Calculated properties

| Formula | Space group | System | Theory | Maximum long-time d-shell magnetic moment in the paramagnetic phase [μ_B] | Largest instantaneous d-shell moment m_inst [μ_B] |
|---|---|---|---|---|---|
| Ti2HfBa3O9 | P-3m1 | Ni dopant on a Ti site, site fraction 1/4 | PBEsol+DMFT | 0.026 | 1.199 |